Calculated properties

At the r2SCAN+U+rVV10 shifted to the HSE06 gap level, F8 O1 W2 (P1) shows a calculated absorption onset relative to the band gap of 0.27 eV, a lowest photon energy with direct absorption coefficient α_dir ≥ 10 μm⁻¹ of 2.98 eV, a direct contribution to the absorption coefficient at 589 nm of 0.30 per μm and an ideal PCE at 0.5 μm absorber thickness (direct transitions only) of 16.2 %. According to r2SCAN+rVV10 shifted to the HSE06 gap, Br4 Cl2 K2 Os1 (C2/m) has a calculated absorption onset relative to the band gap of 1.12 eV, a lowest photon energy with direct absorption coefficient α_dir ≥ 10 μm⁻¹ of 2.68 eV, a direct contribution to the absorption coefficient at 589 nm of 0.31 per μm and an ideal PCE at 0.5 μm absorber thickness (direct transitions only) of 11.4 %. At the r2SCAN shifted to the HSE06 gap level, Au1 F6 Ir1 (P-1) shows a calculated absorption onset relative to the band gap of 0.03 eV, a lowest photon energy with direct absorption coefficient α_dir ≥ 10 μm⁻¹ of 1.68 eV, a direct contribution to the absorption coefficient at 589 nm of 45 per μm and an ideal PCE at 0.5 μm absorber thickness (direct transitions only) of 29.3 %. At the r2SCAN+rVV10 shifted to the HSE06 gap level, Au2 F8 Sn1 (P-1) shows a calculated absorption onset relative to the band gap of 0.03 eV, a lowest photon energy with direct absorption coefficient α_dir ≥ 10 μm⁻¹ of 3.16 eV, a direct contribution to the absorption coefficient at 589 nm of 0.00 per μm and an ideal PCE at 0.5 μm absorber thickness (direct transitions only) of 3.2 %. At the r2SCAN+U+rVV10 shifted to the HSE06 gap level, α-Tl4CrI6 shows a calculated absorption onset relative to the band gap of 1.16 eV, a lowest photon energy with direct absorption coefficient α_dir ≥ 10 μm⁻¹ of 3.91 eV, a direct contribution to the absorption coefficient at 589 nm of 0.030 per μm and an ideal PCE at 0.5 μm absorber thickness (direct transitions only) of 5.8 %. According to r2SCAN+rVV10 shifted to the HSE06 gap, Cd3 Mg2 S4 Te1 (I-4m2) has a calculated absorption onset relative to the band gap of 0.25 eV, a lowest photon energy with direct absorption coefficient α_dir ≥ 10 μm⁻¹ of 3.62 eV, a direct contribution to the absorption coefficient at 589 nm of 1.3 per μm and an ideal PCE at 0.5 μm absorber thickness (direct transitions only) of 17.8 %. According to r2SCAN+rVV10 shifted to the HSE06 gap, Sr2ScBi2 (Ibam) has a calculated absorption onset relative to the band gap of 0.32 eV, a lowest photon energy with direct absorption coefficient α_dir ≥ 10 μm⁻¹ of 1.35 eV, a direct contribution to the absorption coefficient at 589 nm of 14 per μm and an ideal PCE at 0.5 μm absorber thickness (direct transitions only) of 12.1 %. According to r2SCAN+rVV10 shifted to the HSE06 gap, LiPd(IO3)4 (P-1) has a calculated absorption onset relative to the band gap of 0.04 eV, a lowest photon energy with direct absorption coefficient α_dir ≥ 10 μm⁻¹ of 3.58 eV, a direct contribution to the absorption coefficient at 589 nm of 0.00 per μm and an ideal PCE at 0.5 μm absorber thickness (direct transitions only) of 11.7 %. At the r2SCAN shifted to the HSE06 gap level, Al1 Ir1 O6 Y1 (P-31c) shows a calculated absorption onset relative to the band gap of 0.28 eV, a lowest photon energy with direct absorption coefficient α_dir ≥ 10 μm⁻¹ of 2.26 eV, a direct contribution to the absorption coefficient at 589 nm of 2.4 per μm and an ideal PCE at 0.5 μm absorber thickness (direct transitions only) of 18.6 %. At the r2SCAN shifted to the HSE06 gap level, Mg1 Si1 Sr1 (P63/mmc) shows a calculated absorption onset relative to the band gap of 0.56 eV, a lowest photon energy with direct absorption coefficient α_dir ≥ 10 μm⁻¹ of 1.44 eV, a direct contribution to the absorption coefficient at 589 nm of 76 per μm and an ideal PCE at 0.5 μm absorber thickness (direct transitions only) of 2.5 %. At the r2SCAN shifted to the HSE06 gap+SOC level, C8H20AgBiI5N (P-1) shows a calculated absorption onset relative to the band gap of 0.01 eV, a lowest photon energy with direct absorption coefficient α_dir ≥ 10 μm⁻¹ of 2.59 eV, a direct contribution to the absorption coefficient at 589 nm of 0.00 per μm and an ideal PCE at 0.5 μm absorber thickness (direct transitions only) of 11.7 %. According to r2SCAN+rVV10 shifted to the HSE06 gap, Li1 Na1 S4 W1 (Cmcm) has a calculated absorption onset relative to the band gap of 0.32 eV, a lowest photon energy with direct absorption coefficient α_dir ≥ 10 μm⁻¹ of 3.04 eV, a direct contribution to the absorption coefficient at 589 nm of 0.00 per μm and an ideal PCE at 0.5 μm absorber thickness (direct transitions only) of 7.6 %. At the r2SCAN shifted to the HSE06 gap level, Al1 Cs4 Ga5 (C2) shows a calculated absorption onset relative to the band gap of 0.26 eV, a direct contribution to the absorption coefficient at 589 nm of 33 per μm and an ideal PCE at 0.5 μm absorber thickness (direct transitions only) of 14.1 %. According to r2SCAN shifted to the HSE06 gap, Ba6 Fe8 S15 (I4/m) has a calculated absorption onset relative to the band gap of 0.04 eV, a lowest photon energy with direct absorption coefficient α_dir ≥ 10 μm⁻¹ of 1.47 eV and an ideal PCE at 0.5 μm absorber thickness (direct transitions only) of 28.9 %. According to r2SCAN shifted to the HSE06 gap, Fe1 Nb1 Rb1 Se3 (P21/m) has a calculated absorption onset relative to the band gap of 0.06 eV, a lowest photon energy with direct absorption coefficient α_dir ≥ 10 μm⁻¹ of 0.78 eV, a direct contribution to the absorption coefficient at 589 nm of 17 per μm and an ideal PCE at 0.5 μm absorber thickness (direct transitions only) of 21.6 %. At the r2SCAN shifted to the HSE06 gap level, K1 Mn1 S3 Ti1 (P-1) shows a calculated absorption onset relative to the band gap of 0.14 eV, a lowest photon energy with direct absorption coefficient α_dir ≥ 10 μm⁻¹ of 1.87 eV, a direct contribution to the absorption coefficient at 589 nm of 8.3 per μm and an ideal PCE at 0.5 μm absorber thickness (direct transitions only) of 24.4 %. At the r2SCAN+rVV10 shifted to the HSE06 gap level, BaCdP (C2/m) shows a calculated absorption onset relative to the band gap of 0.29 eV, a lowest photon energy with direct absorption coefficient α_dir ≥ 10 μm⁻¹ of 2.10 eV, a direct contribution to the absorption coefficient at 589 nm of 10 per μm and an ideal PCE at 0.5 μm absorber thickness (direct transitions only) of 20.6 %. At the r2SCAN+rVV10 shifted to the HSE06 gap level, Ce2 K3 Se6 Tl1 (C2/m) shows a calculated absorption onset relative to the band gap of 0.15 eV, a lowest photon energy with direct absorption coefficient α_dir ≥ 10 μm⁻¹ of 1.81 eV, a direct contribution to the absorption coefficient at 589 nm of 11 per μm and an ideal PCE at 0.5 μm absorber thickness (direct transitions only) of 27.5 %. According to r2SCAN shifted to the HSE06 gap, LaAu5S4 (P-1) has a calculated absorption onset relative to the band gap of 0.15 eV, a lowest photon energy with direct absorption coefficient α_dir ≥ 10 μm⁻¹ of 2.24 eV, a direct contribution to the absorption coefficient at 589 nm of 4.8 per μm and an ideal PCE at 0.5 μm absorber thickness (direct transitions only) of 24.2 %. At the r2SCAN shifted to the HSE06 gap level, LaPN2 (C2/c) shows a calculated absorption onset relative to the band gap of 0.86 eV, a lowest photon energy with direct absorption coefficient α_dir ≥ 10 μm⁻¹ of 2.99 eV, a direct contribution to the absorption coefficient at 589 nm of 0.00 per μm and an ideal PCE at 0.5 μm absorber thickness (direct transitions only) of 5.9 %. At the r2SCAN+rVV10 shifted to the HSE06 gap level, As2 Au2 K3 Na1 (Pm) shows a calculated absorption onset relative to the band gap of 0.42 eV, a lowest photon energy with direct absorption coefficient α_dir ≥ 10 μm⁻¹ of 2.06 eV and an ideal PCE at 0.5 μm absorber thickness (direct transitions only) of 22.1 %. According to r2SCAN+rVV10 shifted to the HSE06 gap, Li4PrEr3Te8 (R-3m) (remark: 4f levels left out) has a calculated absorption onset relative to the band gap of 1.09 eV, a lowest photon energy with direct absorption coefficient α_dir ≥ 10 μm⁻¹ of 2.81 eV, a direct contribution to the absorption coefficient at 589 nm of 0.29 per μm and an ideal PCE at 0.5 μm absorber thickness (direct transitions only) of 10.7 %. According to r2SCAN+rVV10 shifted to the HSE06 gap, Li1 P1 Se4 Tl2 (I-4) has a calculated absorption onset relative to the band gap of 0.31 eV, a lowest photon energy with direct absorption coefficient α_dir ≥ 10 μm⁻¹ of 2.80 eV, a direct contribution to the absorption coefficient at 589 nm of 0.00 per μm and an ideal PCE at 0.5 μm absorber thickness (direct transitions only) of 12.2 %. At the r2SCAN shifted to the HSE06 gap level, RaScAtO6 (P312) shows a calculated absorption onset relative to the band gap of 0.37 eV, a lowest photon energy with direct absorption coefficient α_dir ≥ 10 μm⁻¹ of 3.64 eV, a direct contribution to the absorption coefficient at 589 nm of 0.00 per μm and an ideal PCE at 0.5 μm absorber thickness (direct transitions only) of 5.9 %.